Computed values

We ran r2SCAN on AgPb₂PuO₆ in R3 and found that its density-of-states mass of conduction electrons is 24 m_0, its Nc at 300 K is 2.9e+21 cm^-3, its energy distance to the next-lowest conduction band with the same spin orientation is 0.01 eV, its mh is 5.7 m_0, its mh* (DOS) is 10 m_0 and its 300 K effective density of valence-band states NV is 8.1e+20 cm^-3. We ran r2SCAN+D3(BJ) on CdSbO₂F in P2₁/m (ε_biax = -0.5% in the (100) plane) and found that its ΔE vs. the undeformed cell is 0.351 meV atom⁻¹ and its average in-plane stress (tensile positive) is -0.727 GPa. We ran r2SCAN and HSE06 on ZnRuSbO6 in P42nm and found that its position of the strongest infrared absorption band is 421 cm-1, its intensity of the strongest infrared line is 3602 km/mol, its total infrared intensity is 12344 km/mol and its frequency of the highest polar LO mode is 792 cm-1. When AcGa in Cmcm is calculated with r2SCAN, the L* is 77, the a* is 1, the CIE 1976 b* coordinate is -2 and the CIELAB chroma is 3. When V_Te[0] in Al₂SiTe in I4̄2d (μ_Te at the Te-rich limit) is calculated with r2SCAN, the ΔEf is 4.0 eV. We ran r2SCAN on Ta3Ga2N in P4132 and found that its Vzz(Ta) is 26.4 ×10²¹ V/m², its Ta quadrupolar asymmetry parameter ηQ is 0.65, its magnitude of CQ(Ta) is 2025 MHz, its frequency of the uppermost Ta NQR line is 415 MHz, its Vzz(Ga) is -4.42 ×10²¹ V/m² and its Ga quadrupolar asymmetry parameter ηQ is 0.00. When ZnWO4 in P2/c (-1.2% uniaxial strain along [001]) is calculated with PBEsol, the softest optical mode frequency at q = 0 (negative if unstable) is 87.38 cm-1, the ⟨ε∞⟩ is 5.407 and the directionally averaged long-wavelength refractive index is 2.325. In experiments on unstrained ZnWO4 (P2/c), the refractive index is 2.19 (single crystal, at 633 nm). We ran r2SCAN on Rb2AgBiF6 in P21/c and found that its ΔHf is -2.5 eV/atom. When MnPdAuZn in I4̄m2 is calculated with r2SCAN, the Fermi-level density of states g(EF) in the presence of SOC is 0.41 per eV per atom. When O_N in Ba₃P₆O₆N₈ in P3̄ (Wyckoff 6g, x = 0.02, y = 0.33, z = 0.4, equilibrium with the decomposition phases) is calculated with r2SCAN with HSE06 band edges, the defect formation energy at the valence band maximum (q = +1) is -1.46 eV, the defect formation energy at the valence band maximum (q = 0) is 2.48 eV and the defect formation energy at the valence band maximum (q = -1) is 5.36 eV. When Hᵢ in sulvanite-type Cu₃TaTe₄ is calculated with r2SCAN+rVV10 with HSE06 band edges, the no. of unpaired electrons for defect charge +1 is 0.00, the no. of unpaired electrons for defect charge 0 is 1 and the no. of unpaired electrons for defect charge -1 is 0.00. When tetragonal SrMoO₄ is calculated with r2SCAN shifted to the HSE06 gap, the static index of refraction (electronic only) is 1.98, the ion-clamped dielectric constant is 3.91, the refractive index at 589 nm is 2.02, the birefringence in the long-wavelength limit is 0.044, the Δn(589 nm) is 0.047 and the Abbe number is 31. In the lab, it shows a refractive index of 1.94 (scheelite, single crystal).